Q: What does DFT (r2SCAN) give for Lu2TiTa2Si4 (P21)?
A: The unit-cell volume (Z = 2) is 308.0 Å³.